We ran r2SCAN+rVV10 on AgCuIn2Te4 (101) in I-4, No. 82 (top layer Cu, then Te and Ag, from the bulk band edges) and found that its surface ionization energy is 5.0 eV.